Simulation summary

When MgZr3Co4 (C2/m) is calculated with GGA-PBEsol, the unit cell volume is 239.6 Å³, the number of formula units Z is 2 and the volume per atom is 14.98 Å³.
When Ba2CeN2 (P4/nmm) is calculated with r2SCAN+rVV10, the unit cell volume is 274.1 Å³ and the number of formula units Z is 2.
When Ti2Mo6Al (C2/m) is calculated with GGA-PBEsol, the unit cell volume is 275.2 Å³ and the number of formula units Z is 2.
When SiH3Br (Cmc21) is calculated with HSE06+D3, the unit cell volume is 368.9 Å³ and the number of atoms in the cell is 20.
We ran r²SCAN on Mn4GeSe2 (P-3m1) and found that its unit cell volume is 154.9 Å³ and its number of formula units Z is 1.
We ran AM05 on B2 CoAl (Pm-3m) and found that its unit cell volume is 22.47 Å³ and its number of formula units Z is 1.
When Co2RuIr2 (C2/m) is calculated with r²SCAN, the unit cell volume (Z = 2) is 128.0 Å³.
We ran r2SCAN+rVV10 on K2AuBr7 (I4/mmm) and found that its unit cell volume (20 atoms) is 692.6 Å³ and its volume per atom is 34.63 Å³.
We ran SOGGA on Sc3CdIr4Rh4Al4 (P-43m) and found that its unit cell volume is 233.1 Å³ and its number of atoms in the cell is 16.
When PbYGaCl6 (P4_2nm) is calculated with r2SCAN+rVV10, the unit cell volume (18 atoms) is 556.9 Å³.
When Sr2VInAl2S8 (P-42m) is calculated with GGA-PBEsol, the unit cell volume is 333.3 Å³ and the number of atoms in the cell is 14.
When Hf6GaAs2 (P3) is calculated with GGA-PBEsol, the unit cell volume (Z = 2) is 338.7 Å³.
When TiSe (P6_3/mmc) is calculated with r²SCAN, the unit cell volume is 68.76 Å³ and the number of atoms in the cell is 4.
When AlPO4 (Cmmm) is calculated with r²SCAN, the unit cell volume (Z = 2) is 96.05 Å³.
We ran OFR2 on VMoNi8 (P4/m) and found that its unit cell volume (Z = 1) is 109.8 Å³ and its volume per atom is 10.98 Å³.
When Heusler Rh2MnGe (Fm-3m) is calculated with BLYP, the unit cell volume (16 atoms) is 235.0 Å³.
We ran GGA-PBEsol on Hg2Ca2AsSb (P4mm) and found that its unit cell volume is 171.3 Å³ and its number of atoms in the cell is 6.
When rhombohedral NiF3 (R-3c) is calculated with r²SCAN, the unit cell volume (hexagonal axes) is 255.6 Å³ and the number of formula units Z is 6.
When Rb3TaSe2Po2 (Fmm2) is calculated with GGA-PBEsol, the unit cell volume (Z = 4) is 1282 Å³ and the volume per atom is 40.07 Å³.
When Ir2Ni (P-3m1) is calculated with GGA-PBEsol, the unit cell volume is 39.00 Å³ and the number of formula units Z is 1.
When Ag16BiMg8Ga7F56 (C2/m) is calculated with r²SCAN, the unit cell volume is 2307 Å³ and the number of formula units Z is 2.
When Sc5Sb4Se (I4/m) is calculated with PET-OMAD-S (machine-learned potential), the unit cell volume is 469.9 Å³ and the number of atoms in the cell is 20.
When Y4Co4Ga (C2/m) is calculated with r²SCAN, the unit cell volume (18 atoms) is 340.8 Å³ and the volume per atom is 18.94 Å³.
We ran PET-OMat-S (machine-learned potential) on Ti2Pt2SnSi (R3m) and found that its unit cell volume (hexagonal axes) is 335.3 Å³ and its number of atoms in the cell is 18.